Simulation summary

YMoN3 [P21/m] | DFT-r2SCAN | static εr: 20.1